DFT results

Compound  Method  Minimum atom–atom distance between film and substrate [Å]  Interface dipole Δ [eV]
fcc Co(111)/fluorite CaF2(111) junction  r2SCAN+rVV10  2.34  1.12
fcc Cu(100)/eulytite-type Bi4Ge3O12(110) junction  r2SCAN+rVV10  1.95  0.134